Simulation summary

We ran HSE06, as a correction to r2SCAN+rVV10 on ZnGa₂GeN₄(110) surface (space group I4̄2m) and found that its surface ionisation energy by HSE06 is 6.64 eV and its surface electron affinity by HSE06 at the most stable face is 3.49 eV.

When CrNi2 (space group Immm) (on the lattice of MoNi2) is calculated with SevenNet-l3i5 (machine-learned potential), the lowest optical phonon at the zone centre (negative if imaginary) is 120.7 cm⁻¹.

When cesium metatitanate (space group Cmcm) is calculated with r2SCAN, the electron mass (along c) is 0.62 m_e, the electron mass (along b) is 3.7 m_e and the electron mass (along a) is 5.7 m_e.

We ran r2SCAN on GaNb₄Se₄S₄ (space group F4̄3m) and found that its field gradient's asymmetry (Se) is 0.00, its field gradient Vzz (S) is -1.05 ×10²¹ V/m², its field gradient's asymmetry (S) is 0.00, its quadrupole coupling size (S) is 1.76 MHz and its highest NQR line (S) is 0.882 MHz.

We ran r2SCAN with HSE06 band edges on magnesium substituting for scandium in Sr₃Sc₂O₆ (space group I4/mmm) and found that its transition level above valence band (0/-1) is 0.70 eV and its transition level below conduction band (0/-1) is 3.34 eV.

We ran r2SCAN on AgPtF5 (space group C2/c) and found that its mean electron mass is 2.80 m_e.

We ran r2SCAN on Hf₅MnRu₄ (space group P4/mmm) and found that its resistivity times mean free path along worst axis is 37.2 ×10⁻¹⁶ Ω m² and its spin polarisation of current is 0.0 %.

We ran r2SCAN+rVV10 on Ba₃Si (space group Cmcm) (treated as non-magnetic) and found that its energy of formation is -0.27 eV/atom.

When CuAgZnBr₄ (space group P1) (50% unlike-species pairs, P1 ordering) is calculated with PET-OMAD-S (machine-learned potential), the energy of formation is -0.60 eV/atom.

We ran MEAM (force field) on Fe14CoNi (space group I4/mmm) and found that its shear modulus (Hill average) is 80.15 GPa, its Young's modulus (Hill average) is 209.3 GPa, its highest zone-centre vibration of the computed cell is 287.5 cm⁻¹ and its Poisson's ratio (Hill average) is 0.306.

When Tl(0001) on LaGaO3(100) (orthorhombic perovskite structure) is calculated with r2SCAN+rVV10 (remark: this method failed a lab check: a work of adhesion's change between two substrates), the work of separation is 0.56 J/m², the work of adhesion (at most twice the metal's surface energy) is 0.56 J/m² and the contact angle is 79 degrees.

We ran r2SCAN on KBaHg₄ (space group Imm2) and found that its resistivity times mean free path along worst axis is 24.3 ×10⁻¹⁶ Ω m².

We ran r2SCAN on rhenium substituting for zinc in zinc metagermanate ilmenite (1 out of 8) and found that its lattice constant a is 4.972 Å, its lattice constant c is 14.01 Å, its mean distance from the doped site to its 3 nearest neighbours is 2.117 Å and its change in volume per atom is 1.378 %.

When Y₁₂Pd₆Al (space group Im3̄) is calculated with r2SCAN, the absorption of a small sphere in water (400 to 700 nm) is 22 μm²/μm³ and the absorption of a small sphere in water (700 to 1350 nm) is 5.1 μm²/μm³.

When 2H-vanadium ditelluride is calculated with r2SCAN-L, the density of states within about 0.2 eV of the Fermi level is 0.177 states/eV per atom, the spin polarisation near the Fermi level is 4.11 % and the largest spin moment on one atom is 1.102 μB.

We ran r2SCAN + spin-orbit coupling on La2CoNi3As4 (space group P-4m2) and found that its orbital moments (spins along c, Co) is 0.069 μB and its orbital moments (spins along a, Co) is 0.061 μB.

When Mg₆PdGa₂ (space group P6̄2m) is calculated with r2SCAN, the mean Bader basin volume (Mg) is 7.4 Å³, the mean Bader basin volume (Pd) is 45.0 Å³ and the mean Bader basin volume (Ga) is 41.0 Å³.

We ran HSE06 + spin-orbit coupling on holes in MnP4 (space group Cc) and found that its highest power factor over relaxation time (600 K) is 20 ×10¹⁰ W/(m K² s) and its highest power factor over relaxation time (900 K) is 32 ×10¹⁰ W/(m K² s).

When PtRuAl₂ (space group Fm3̄m) is calculated with PBEsol, the volume is 13.5 Å³/atom.

We ran PBEsol on Hf₄ZrSnN₈ (space group Amm2) and found that its volume is 11.9 Å³/atom.

We ran WC on Zn₂Ge (space group Fm3̄m) and found that its density of states within about 0.4 eV of the Fermi level is 0.249 states/eV per atom.

When hafnium on the aluminum site in Ca₂Al₂Hf₂O₉ (space group Pbcn) is calculated with HSE06, the transition level above valence band (+1/0) is 5.86 eV, the transition level below conduction band (+1/0) is 0.99 eV, the transition level above valence band (0/-1) is 5.88 eV, the transition level below conduction band (0/-1) is 0.97 eV, the transition level above valence band (-1/-2) is 6.19 eV and the transition level below conduction band (-1/-2) is 0.65 eV.

We ran r2SCAN on Pd5Au2Ga (space group I4/mmm) and found that its unscreened plasma energy of free electrons is 4.04 eV, its least unscreened plasma energy over polarisations is 3.56 eV, its plasmonic quality −ε1/ε2 at 633 nm is 0.60, its sunlight absorbed by an opaque piece is 32 %, its daylight through a 10 nm film is 24 % and its width of hyperbolic range is 0.00 eV.

When Ti₃GaC (space group C2/m) is calculated with r2SCAN, the volume is 14.2 Å³/atom.

When Nb2V2Au3 (space group P3m1) is calculated with PBEsol (remark: not the ground state), the density of states within about 0.4 eV of the Fermi level is 1.113 states/eV per atom, the spin polarisation near the Fermi level is 5.83 %, the shear modulus (Hill average) is 52.04 GPa, the Young's modulus (Hill average) is 141.7 GPa, the highest zone-centre vibration of the computed cell is 273.6 cm⁻¹ and the Poisson's ratio (Hill average) is 0.361.

When Y2Te3 (space group Immm) is calculated with r2SCAN, without spin-orbit coupling, over all directions, the mean electron mass is 0.32 m_e.

When a neutral Mo vacancy in MoPt2 (space group Cmcm) (36-atom cell, Pt-rich) is calculated with r2SCAN, the defect formation energy is 1.78 eV.

We ran r2SCAN+rVV10 on Fm-3m LiCl(100) on P212121 BaSiO3(001) and found that its work of separation is 0.618 J/m², its shortest distance across is 1.83 Å and its interface dipole is 0.992 eV.

When a sheet of CoO8Cl2 (space group R-3) (1 layer) is calculated with HSE06, the net moment is 0.27 μB/atom.

When Fe₂F₅·2H₂O (space group C2/c) is calculated with r2SCAN+U, the mean Bader basin volume (Fe) is 8.3 Å³, the mean Bader basin volume (O) is 17.2 Å³, the mean Bader basin volume (H) is 1.9 Å³ and the mean Bader basin volume (F) is 14.3 Å³.

We ran r2SCAN on Fe₂PtAl (space group F4̄3m) and found that its interband ε2 (3 eV) is 13 and its interband ε2 (5 eV) is 7.3.

We ran SevenNet-l3i5 (machine-learned potential) on SrAu₂Zn (space group R3̄m) (cell parameters taken from SrRh₂Zn) (remark: without LO-TO splitting) and found that its top optical phonon is 180 cm-1.